First-principles data

PtCo2Si2 [P4/mbm]
functional: r²SCAN
unit cell volume (10 atoms): 116.3 Å³